Calculations on a nitrogen-on-bromine antisite in orthorhombic Li6NBr3 (space group Ibca) (Wyckoff 8e, x = 0, y = 0.25, z = 0.14) with r2SCAN with HSE06 band edges (remark: further charges may be stable) yield an acceptor ionization energy (−/0) of 1.04 eV, a charge-state transition level (−/0) under the CBM of 2.45 eV, a charge-state transition level (2−/−) referenced to the VBM of 2.43 eV and a charge-state transition level (2−/−) under the CBM of 1.06 eV.
With r2SCAN, we obtain for Mg4NiRh (space group P4/mmm) a N_3d(E_F) of Ni in states/(eV·Ni atom) of 0.53 and a N_4d(E_F) of Rh in states/(eV·Rh atom) of 0.26.
With r2SCAN, we obtain for orthorhombic Sc6Cu2Sn (space group Immm) a saturation magnetization of 0.020 T and a degree of spin polarisation at the Fermi energy of -6 %.
Calculations on TaVRh (space group P4mm) with r2SCAN yield a reflection dip wavelength λ_dip of 480 nm and a reflectance at the local minimum of the reflection spectrum of 54 %.
Calculations on hexagonal TiCu3Al2 (space group P63/mmc) with r2SCAN yield a ρ of 6.00 g cm⁻³, an E_hull (compound itself excluded from the hull) of 43 meV per atom, a cohesive energy of the solid of 4.20 eV/atom and a N(E_F) of 0.50 per eV per atom.
With B3LYP, we obtain for trigonal SrRuFeO6 (space group P-31c) a magnetization M of 0.67 Bohr magnetons per atom.
With PBEsol, we obtain for cubic MnAg3 (space group Pm-3m) (in the MnPt3 lattice) a single-crystal elastic constant C12 of 186.2 GPa, a single-crystal elastic constant C44 of 92.40 GPa, a highest spin magnetic moment among all atomic sites of 3.874 μ_B and an isotropic Poisson ratio (VRH) of 0.378.
With HSE06, we obtain for monoclinic aluminium sulfide (space group Cc) a S–neighbour distance averaged over the 2 closest atoms of 2.254 Å.
Calculations on Sc6Rh5Ir (space group Cmmm) with r2SCAN yield an imaginary part of the interband dielectric function at 0.5 eV of 99, an imaginary part of the interband dielectric function at 0.75 eV of 65, an imaginary part of the interband dielectric function at 1 eV of 44, an imaginary part of the interband dielectric function at 1.25 eV of 25, an imaginary part of the interband dielectric function at 1.5 eV of 18 and an imaginary part of the interband dielectric function at 2 eV of 9.8.
Calculations on HfSH2 (space group R3m) with GLLB-SC yield a calculated bandgap energy of 1.27 eV.
Calculations on triclinic CoP2O7 (space group P-1) with r2SCAN+U yield an effective hole mass 11° away from the [011] direction of 4.4 m0 and a hole eff. mass (15° from bc-plane normal) of 7.8 m0.
Calculations on triclinic SnSi2O5 (space group P-1) with r2SCAN+rVV10 yield an E_f of -2.56 eV/atom.
With PBEsol+DMFT at 600 K with U = 6 eV and a fixed double counting, we obtain for orthorhombic TcMn2B (space group Cmcm) (u: 6.0, double counting: fixed, bands: pbesol, kelvin: 600) a magnetic-ion character at the poorer band edge in DMFT, set to 0 if gapless or if a wide band determines the gap of 0.00 %.
Calculations on Sr2Ca2SiGe (space group Imma) with CHGNet 0.3.0+D3(BJ) (machine-learned potential) (remark: doubtful: it relaxed to a cell whose proportions differ from the given one's by over 8%) yield an atomic volume of 30.3 Å³/atom.
Calculations on monoclinic LaCuTeS (space group P21/c) with r2SCAN yield a r2SCAN-BTE κ_l ∥ a at 300 K of 1.51 W/m-K, a κ_lat,b (300 K, BTE, r2SCAN) of 2.25 W/m-K, a lattice contribution to the c-axis thermal conductivity at 300 K from Boltzmann transport theory at the r2SCAN level of 1.56 W/m-K, a thermal-conductivity-weighted median phonon mean free path at 300 K from r2SCAN BTE calculations of 28.3 nm, an isotopically pure average lattice thermal conductivity at 300 K (r2SCAN, BTE) of 1.78 W/m-K and a four-phonon contribution to the total scattering rate of heat-carrying phonons at 300 K (BTE, r2SCAN) of 9.0 %.
With r2SCAN+rVV10, we obtain for triclinic C18H26N6O10 (space group P-1) an atomic volume of 8.3 Å³/atom.
With r2SCAN+U+rVV10, we obtain for orthorhombic Cs2KTiBr6 (space group Immm) an atomic volume of 35.8 Å³/atom.
With vdW-DF-cx, we obtain for tetragonal AuAl (space group P4/nmm) (remark: doubtful: it includes the strain energy of another functional's geometry) an E_f of -0.38 eV/atom. Experimentally, AuAl (phase not stated) has a formation enthalpy of -18.5 kcal/mol (298 K).
Calculations on CuAuSiTe3 (space group Cm) with r2SCAN yield an E_f of -0.05 eV/atom.
With r2SCAN+rVV10 shifted to the HSE06 gap, we obtain for trigonal CsNaNpCl6 (space group P-31c) a lowest photon energy with direct absorption coefficient α_dir ≥ 1 μm⁻¹ of 3.79 eV, a calculated offset of the absorption onset above the band gap of 0.03 eV, a lowest photon energy with direct absorption coefficient α_dir ≥ 10 μm⁻¹ of 4.99 eV, an α_dir(589 nm) of 0.00 per μm and a η_max of an ideal 0.5 μm thick solar cell (direct transitions only) of 0.2 %.
With r2SCAN, we obtain for defect chalcopyrite zinc aluminum selenide a specific heat c at T = 300 K of 0.368 kJ/(kg K).
With PET-OMat-S (machine-learned potential), we obtain for monoclinic CsRbNa4Ag6P4 (space group P2/m) a bulk modulus K of 26 GPa.
Calculations on monoclinic Li4FeSi2O7 (space group Cc) with HSE06 yield a calculated bandgap energy of 3.88 eV.
With r2SCAN, we obtain for triclinic Ra3Si2B6O16 (space group P-1) an average volume of radium atoms by Bader partitioning of 26.6 Å^3, an average volume of silicon atoms by Bader partitioning of 2.8 Å^3, an average volume of boron atoms by Bader partitioning of 1.3 Å^3 and an average volume of oxygen atoms by Bader partitioning of 14.5 Å^3.